{"compound": "intermetallic Ta₂Co₃Ni", "space_group": "R3̄m, no. 166", "method": "GGA-PBEsol", "unit cell volume (hexagonal axes, Z = 3) [Å³]": 220.8, "volume per atom [Å³]": 12.26}
{"compound": "intermetallic V₈CrW₃", "space_group": "C2/m, no. 12", "method": "SevenNet-l3i5 (machine-learned potential)", "unit cell volume (Z = 2) [Å³]": 333.3}
{"compound": "sodium thallium bromide Na₂Tl₃Br₅", "space_group": "C2/m, no. 12", "method": "r²SCAN", "unit cell volume [Å³]": 653.2, "number of atoms in the cell": 20}
{"compound": "Pt₄SSe₇", "space_group": "Pm, no. 6", "method": "PBE+D3(BJ)", "unit cell volume [Å³]": 234.2, "number of formula units Z": 1, "volume per atom [Å³]": 19.52}
{"compound": "TlLa5Se8", "space_group": "I-4", "method": "r2SCAN+rVV10", "unit cell volume [Å³]": 759.9, "number of formula units Z": 2}
{"compound": "Na3OCl", "space_group": "Pm-3m", "method": "PW91", "unit cell volume (5 atoms) [Å³]": 94.19, "volume per atom [Å³]": 18.84}
{"compound": "intermetallic TiV₄CrGa₂", "space_group": "R3m, no. 160", "method": "r²SCAN", "unit cell volume (hexagonal axes) [Å³]": 346.6, "number of atoms in the cell": 24}
{"compound": "CdHg₃Sb₄S₈Cl₄", "space_group": "Pm, no. 6", "method": "GGA-PBE", "unit cell volume [Å³]": 502.9, "number of formula units Z": 1}
{"compound": "intermetallic La₂Mg₃Ni₂Zn", "space_group": "Cm, no. 8", "method": "r²SCAN", "unit cell volume [Å³]": 338.7, "number of formula units Z": 2}
{"compound": "intermetallic Ru₃Ni₂", "space_group": "R3̄m, no. 166", "method": "r²SCAN", "unit cell volume (hexagonal axes, 15 atoms) [Å³]": 188.7, "volume per atom [Å³]": 12.58}
{"compound": "SnGe₂S₄O₂", "space_group": "P1, no. 1", "method": "r²SCAN", "unit cell volume [Å³]": 196.7, "number of formula units Z": 1}
{"compound": "AlB₅P₆", "space_group": "Amm2, no. 38", "method": "PBE+D3(BJ)", "unit cell volume [Å³]": 392.0, "number of atoms in the cell": 24, "volume per atom [Å³]": 16.33}